Calculated properties

[PET-OMAD-S (machine-learned potential)] ordered Sn₀.₁₂₅Ge₀.₁₂₅Si₀.₇₅ (P4̄2m, #111): min. optical phonon freq. at Γ (imag. as negative) = 72.36 cm-1, average linear thermal expansion coefficient at 300 K = 2.799 ppm/K, overall Grueneisen parameter (T = 300 K) = 0.402, heat capacity at constant pressure (300 K) = 21.18 J/(mol K), third-law entropy at 298.15 K = 24.96 J/(mol K)